We ran DFT (r2SCAN) on FeRuIrSi (iron ruthenium iridium silicide) (space group F-43m) and found that its nearest neighbours (Fe–Ir) is 2.56 Å, its nearest neighbours (Fe–Ru) is 2.56 Å and its nearest neighbours (Ru–Si) is 2.56 Å. We ran hybrid DFT (HSE06) on Zn incorporated on the In sublattice adjacent to Mg incorporated on the In sublattice in bixbyite indium oxide (space group Ia-3) (remark: the host may rearrange around Mg_In–Zn_In(+1); the host may rearrange around Mg_In(+1); the host may rearrange around Zn_In(+1)) and found that its binding energy (positive if they attract) (Fermi level at the host's own trapped hole's level) is 1.26 eV. When MgPt2Co intermetallic (space group C2/m) is calculated with DFT (r2SCAN), the lattice constant a is 5.644 Å, the lattice constant b is 7.191 Å, the lattice constant c is 2.830 Å, the density is 13.69 g/cm³, the mean distance to the nearest neighbour is 2.687 Å and the mean distance from Co to its 12 nearest neighbours is 2.734 Å. We ran HSE06 with spin–orbit coupling on holes in BaMg2Si2O7 (space group C2/c) (remark: The holes are so heavy that they may hop rather than move in bands, which the calculation assumes) and found that its highest power factor over relaxation time (300 K) is 4.1 ×10¹⁰ W/(m K² s). When the (102) face of MgMnGa4Se8 (magnesium manganese gallium selenide) (space group P-4) (outermost layer Se, subsurface MgGa2Se3, from the bulk band edges) is calculated with r2SCAN+rVV10, the surface ionization energy is 6.28 eV. We ran DFT (r2SCAN) on the (10-11) face of NiNb4S8 (nickel niobium sulfide) (space group P63/mmc) (outermost layer half a plane of S, subsurface Ni, 2 S, 2 S and 4 Nb) and found that its work function is 5.62 eV. When Sr5Ag4In intermetallic (space group P4/mmm) is calculated with DFT (r2SCAN), the unscreened plasma energy of free electrons is 4.54 eV, the least unscreened plasma energy over polarisations is 3.60 eV, the lowest plasmon is 7.10 eV, the plasmonic quality −ε1/ε2 at 633 nm is 0.15, the sunlight absorbed by an opaque piece is 37 % and the daylight through a 10 nm film is 43 %. We ran r2SCAN with spin–orbit coupling on hafnium silicon telluride (HfSiTe) (space group P4/nmm) (remark: The undoped crystal's own electrons and holes change the coefficient by 10 μV/K or more up to 10²¹ per cm³ at 300 K, up to 10²¹ at 600 K and up to 10²¹ at 900 K, and the second set's often at heavier doping and lower temperature too. Those values, of which some even have their sign reversed, hang on the overlap, and on giving electrons and holes the same relaxation time. r2SCAN can close a real gap. HSE06 gives these bands no gap) and found that its undoped conductivity over relaxation time (a, 300 K) is 360 ×10¹⁸ per Ω m s, its undoped conductivity over relaxation time (a, 600 K) is 360 ×10¹⁸ per Ω m s, its undoped conductivity over relaxation time (a, 900 K) is 350 ×10¹⁸ per Ω m s, its undoped conductivity over relaxation time (c, 300 K) is 31 ×10¹⁸ per Ω m s, its undoped conductivity over relaxation time (c, 600 K) is 31 ×10¹⁸ per Ω m s and its undoped conductivity over relaxation time (c, 900 K) is 31 ×10¹⁸ per Ω m s. When NbNiCu intermetallic (space group Imm2) is calculated with DFT (r2SCAN), the states at the Fermi level per eV per atom of its element (Nb 4d) is 0.75, the states at the Fermi level per eV per atom of its element (Ni 3d) is 0.53 and the states at the Fermi level per eV per atom of its element (Cu 3d) is 0.091. When Bi6MgO4(AsO4)4 (space group P-1) is calculated with DFT (r2SCAN), the field gradient Vzz (Mg) is 2.18 ×10²¹ V/m², the field gradient's asymmetry (Mg) is 0.74, the quadrupole coupling size (Mg) is 10.5 MHz and the highest NQR line (Mg) is 2.90 MHz. We ran DFT (PBEsol) on Nb4AlGeC2 (space group P-6m2) and found that its elastic constant C33 is 284.2 GPa, its elastic constant C44 is 159.8 GPa, its Poisson's ratio (Hill average) is 0.263, its longitudinal speed of sound in a polycrystal is 6.825 km/s, its transverse speed of sound in a polycrystal is 3.870 km/s and its elastic Debye temperature is 529.1 K. We ran r2SCAN+rVV10 on Sb3Te (space group Pmm2) and found that its width of hyperbolic range is 0.00 eV and its mean interband ε2 from 800 to 2500 nm is 66. When TmMgSn intermetallic (space group I4/mmm) is calculated with hybrid DFT (HSE06), the undoped Seebeck coefficient (a, 300 K) is 2 μV/K, the undoped Seebeck coefficient (a, 600 K) is 1 μV/K, the undoped Seebeck coefficient (a, 900 K) is 2 μV/K, the undoped Seebeck coefficient (c, 300 K) is -7 μV/K, the undoped Seebeck coefficient (c, 600 K) is -12 μV/K and the undoped Seebeck coefficient (c, 900 K) is -15 μV/K. We ran r2SCAN+U on Tl2GaCrF6 (thallium gallium chromium fluoride) (space group Pmmn) and found that its volume is 17.1 Å³/atom. We ran r2SCAN shifted to the HSE06 gap on K3Li2PtF9 (potassium lithium platinum fluoride) (space group P-3m1) and found that its refractive index at long wavelengths is 1.52, its electronic permittivity is 2.32, its refractive index at 589 nm is 1.54, its birefringence at long wavelengths is 0.011, its birefringence at 589 nm is 0.013 and its Abbe number is 54. When strontium aluminum niobate (Sr2AlNbO6) (space group Fm-3m) is calculated with DFT (PBEsol) (remark: doubtful: two programs disagree under PBEsol), the lowest optical phonon at the zone centre (negative if imaginary) is -52.64 cm⁻¹. We ran DFT (r2SCAN) on Rb2CdPuO6 (rubidium cadmium plutonium oxide) (space group Fm-3m) and found that its electrons per atom (filled shells, Rb 4p) is 5.9, its band centre from the Fermi level (filled shells, Rb 4p) is -8.65 eV, its electrons per atom (filled shells, Cd 4d) is 9.9, its band centre from the Fermi level (filled shells, Cd 4d) is -6.79 eV, its electrons per atom (filled shells, Pu 6d) is 1.7 and its band centre from the Fermi level (filled shells, Pu 6d) is -3.20 eV. We ran DFT (r2SCAN) on Zn2GaTaN4 (zinc gallium tantalum nitride) (space group Pmn21) and found that its mean Bader basin volume (Zn) is 10.7 Å³, its mean Bader basin volume (Ga) is 9.3 Å³, its mean Bader basin volume (Ta) is 11.6 Å³ and its mean Bader basin volume (N) is 13.9 Å³. We ran derived from AMSET without the carriers' screening of phonons (r2SCAN's bands fitted to HSE06's, with spin-orbit coupling), and from the phonons' Boltzmann equation (r2SCAN+rVV10) on CdInAsS (space group R3m) and found that its peak figure of merit with electrons at 300 K for the calculated lattice is 0.01. We ran r2SCAN+rVV10 on the AuSn(0001) (P63/mmc)/NbRh3(110) (Pm-3m) interface and found that its work of separation is 3.65 J/m², its shortest distance across is 2.61 Å and its contact potential is 0.28 eV. We ran PET-OMAD-S (machine-learned potential) on LaFe2Ge2 (lanthanum iron germanide) (space group I4/mmm) and found that its lowest optical phonon at the zone centre (negative if imaginary) is 99.66 cm⁻¹. When YAu2Zn2Ga intermetallic (space group P-3m1) is calculated with DFT (r2SCAN), the electrons per atom (filled shells, Ga 4s) is 1.5, the band centre from the Fermi level (filled shells, Ga 4s) is -6.40 eV, the electrons per atom (filled shells, Ga 4p) is 2.8 and the band centre from the Fermi level (filled shells, Ga 4p) is -3.56 eV. We ran DFT (r2SCAN) on Ta2MnAl3 intermetallic (space group P63/mmc) and found that its states at the Fermi level is 0.47 per eV per atom. When PtRhSbO6 (space group P-31c) is calculated with DFT (r2SCAN), the energy above hull is 89 meV/atom, the cohesive energy is 4.40 eV/atom, the density is 8.71 g/cm³ and the formation energy with spin-orbit coupling is -0.996 eV/atom. We ran DFT (PBEsol) on Rb2MnI4 (rubidium manganese iodide) (space group I4/mmm) and found that its net moment is 0.00 μB/atom. We ran r2SCAN with spin–orbit coupling on holes in ZrTi2O6 (zirconium titanium oxide) (space group Cm) and found that its highest power factor over relaxation time (300 K) is 25 ×10¹⁰ W/(m K² s), its highest power factor over relaxation time (600 K) is 30 ×10¹⁰ W/(m K² s) and its highest power factor over relaxation time (900 K) is 32 ×10¹⁰ W/(m K² s). When WMoRu5Rh (space group Amm2) is calculated with DFT (PBEsol), the bulk modulus is 331 GPa. When Hf2WAl intermetallic (space group P4/mmm) is calculated with DFT (r2SCAN), the mean Bader charge (Hf) is 1.11 e, the mean Bader charge (W) is -1.48 e and the mean Bader charge (Al) is -0.74 e. When Tl2Co3F8 (thallium cobalt fluoride) (space group C2/m) is calculated with r2SCAN+U+rVV10, the other spins edge below the valence band top is 0.65 eV and the other spins edge above the conduction band bottom is 0.15 eV. We ran DFT (r2SCAN) on Sr2(AsO4)Cl (space group P21/c) and found that its net moment is 0.00 μB/atom. We ran PET-MAD-S 1.6 (machine-learned potential) on BaLu2O4 (space group Cmcm) and found that its mean lattice thermal conductivity at 300 K is 7.151 W/(m K) and its mean lattice thermal conductivity at 300 K with a single isotope of each element is 7.170 W/(m K). We ran r2SCAN+rVV10 on K2TiTeO6 (space group R3) and found that its shear modulus is 37 GPa and its Young's modulus is 98 GPa.